DFT results

DFT-r2SCAN run on Ra2Yb(BO3)2 (space group C2/m) finished: colour parameter L* = 37, color coordinate a* = 1, CIE 1976 b* coordinate = 5, CIELAB chroma C* = 5
DFT-r2SCAN run on Nb₂MnSi₃ (space group P6₃/mmc) finished: colour parameter L* = 77, color coordinate a* = 2, CIE 1976 b* coordinate = -5, CIELAB chroma C* = 5
DFT-r2SCAN run on Sc₄BiSb₂Se (space group P2/m) finished: colour parameter L* = 70, color coordinate a* = 0.00, CIE 1976 b* coordinate = -1, CIELAB chroma C* = 1
DFT-r2SCAN run on AgZn₅Al (space group C2/c) finished: colour parameter L* = 90, color coordinate a* = 0.00, CIE 1976 b* coordinate = -2, CIELAB chroma C* = 2
DFT-r2SCAN run on SrRh₁₂B₆ (space group R3̄m) finished: colour parameter L* = 80, color coordinate a* = 2, CIE 1976 b* coordinate = 1, CIELAB chroma C* = 2
r²SCAN+rVV10 run on InSn₂Bi (space group I4̄2d) finished: colour parameter L* = 73, color coordinate a* = 0.00, CIE 1976 b* coordinate = -1, CIELAB chroma C* = 1
DFT-r2SCAN run on V3CP (space group Pnma) finished: colour parameter L* = 80, color coordinate a* = -1, CIE 1976 b* coordinate = 1, CIELAB chroma C* = 2
DFT-r2SCAN run on LaPdAs (space group P6₃/mmc) finished: colour parameter L* = 74, color coordinate a* = 2, CIE 1976 b* coordinate = 9, CIELAB chroma C* = 10
DFT-r2SCAN run on Sr₂CaPt₄Sn₃ (space group P4̄m2) finished: colour parameter L* = 78, color coordinate a* = -4, CIE 1976 b* coordinate = 17, CIELAB chroma C* = 18
DFT-r2SCAN run on Zr₃Pd₁₂Ag (space group P4/mmm) finished: colour parameter L* = 84, color coordinate a* = -4, CIE 1976 b* coordinate = 1, CIELAB chroma C* = 4
DFT-r2SCAN run on Ti₅Mo₄Pd (space group P4/mmm) finished: colour parameter L* = 78, color coordinate a* = 2, CIE 1976 b* coordinate = 0.00, CIELAB chroma C* = 3
DFT-r2SCAN run on MgCuZn₃ (space group Cmcm) finished: colour parameter L* = 91, color coordinate a* = 0.00, CIE 1976 b* coordinate = 1, CIELAB chroma C* = 1
DFT-r2SCAN run on ZrNb₂Ge (space group Cmcm) finished: colour parameter L* = 79, color coordinate a* = 1, CIE 1976 b* coordinate = 4, CIELAB chroma C* = 4
DFT-r2SCAN run on MgAg₂Ga₄ (space group Imm2) finished: colour parameter L* = 92, color coordinate a* = -1, CIE 1976 b* coordinate = 2, CIELAB chroma C* = 2
DFT-r2SCAN run on BaNiZn3 (space group Cmcm) finished: colour parameter L* = 80, color coordinate a* = 2, CIE 1976 b* coordinate = 0.00, CIELAB chroma C* = 2
DFT-r2SCAN run on Sc₂Ni₂Al (space group Immm) finished: colour parameter L* = 75, color coordinate a* = 2, CIE 1976 b* coordinate = -1, CIELAB chroma C* = 2